compound; space group; method; remark; result
Y5Au4Al; P4/mmm; r2SCAN; -; "volume of the unit cell 231.6 Å³; number of atoms in the cell 10"
NiAs-type NbS; P63/mmc; PBEsol; -; "unit cell volume 60.51 Å³; number of atoms in the cell 4"
Ga3PNSb; Imm2; MACE-MPA-0 (machine-learned potential); doubtful: it relaxed to a cell whose proportions differ from the given one's by over 8%; "cell volume 236.2 Å³; number of formula units Z 2"
Ba8CaAl12GeO24; Pm-3m; r2SCAN; -; "unit cell volume (46 atoms) 899.8 Å³; volume per atom 19.56 Å³"
Ca2Ni3Si2; C2/m; r2SCAN; -; "cell volume V 236.2 Å³; number of formula units Z 2; volume per atom 16.87 Å³"
Be3LaYAs4; P-6m2; MACE-MPA-0 (machine-learned potential); -; volume of the unit cell (9 atoms) 210.4 Å³
rock salt ZnO; -; HSE06; -; "unit cell volume 78.10 Å³; number of atoms in the cell 8"
ordered Mg0.8Zn0.2S0.8Te0.2; I-4; PBEsol; -; "cell volume 471.4 Å³; number of atoms in the cell 20"
Zn2Au2O3; P2/c; r2SCAN; -; "volume of the unit cell 751.5 Å³; number of atoms in the cell 56"
LiMgHgBi; F-43m; PBEsol; -; "volume of the conventional unit cell (16 atoms) 354.2 Å³; volume per atom 22.14 Å³"
CoNi2CuGa6; P3m1; r2SCAN; -; "unit cell volume 138.0 Å³; number of atoms in the cell 10"
Pt3Ni3Ge2Si; P-62m; MACE-MPA-0 (machine-learned potential); -; "cell volume V 122.0 Å³; number of atoms in the cell 9; volume per atom 13.55 Å³"
Pb2SnSeTe2; Imm2; r2SCAN; -; "cell volume 389.4 Å³; number of formula units Z 2"
Mn2MoSi; Fm-3m; r2SCAN; -; "volume of the conventional unit cell (Z = 4) 189.3 Å³; volume per atom 11.83 Å³"
Y3ThGe3; R3c; r2SCAN; -; "cell volume (hexagonal axes) 1067 Å³; number of formula units Z 6; volume per atom 25.41 Å³"
RbKI2O6; Pm; HSE06; -; "cell volume 185.0 Å³; number of atoms in the cell 10"
NbP; I41md; LDA; -; unit cell volume (8 atoms) 122.2 Å³
Sr2BiTaO6; Amm2; WC; -; volume of the unit cell (20 atoms) 335.1 Å³
RbV3Cl12; P-3; r2SCAN+U+rVV10; -; "volume of the unit cell 1000 Å³; number of formula units Z 2"
Ta8Sn; I4/mmm; PET-OMat-S (machine-learned potential); -; "cell volume 336.3 Å³; number of formula units Z 2"
Zr4MoGa; P4/mcc; OFR2; -; "volume of the unit cell 243.2 Å³; number of atoms in the cell 12"
LiBaP; P63/mmc; LDA; -; "cell volume V 145.1 Å³; number of atoms in the cell 6; volume per atom 24.19 Å³"
umangite (Cu3Se2); -; r2SCAN; -; "unit cell volume 173.4 Å³; number of atoms in the cell 10; volume per atom 17.34 Å³"
AgCd2OH3; P4/mmm; PBEsol; -; "unit-cell volume 91.25 Å³; number of formula units Z 1"